P4/nmm SnO(001) on Immm K2PtS2(011)
functional: r2SCAN+rVV10 with HSE06 band edges
valence offset (film less substrate): 0.104 eV
conduction offset (film less substrate): -2.06 eV